Calculated properties

Calculations on CrB-type calcium monosilicide with PBE+D3(BJ) yield a cell volume V (8 atoms) of 185.7 Å³ and a volume per atom of 23.21 Å³. Calculations on Ba<sub>2</sub>LaFeO<sub>6</sub> (Fm-3m) with r2SCANh (remark: not the ground state) yield a cell volume V of 587.8 Å³, a number of formula units Z of 4 and a volume per atom of 14.69 Å³.